Computed values

- orthorhombic Ti4BN2 in Cmcm, isolated Ni solute atom: DFT-r2SCAN (remark: it replaces B) solution energy at the solubility limit 0.44 eV, volume change 6.0 Å³ per solute atom
- vasilite (Pd16S7), isolated Al solute atom: DFT-r2SCAN (remark: it replaces Pd) solution energy at the solubility limit 0.81 eV, volume change 0.1 Å³ per solute atom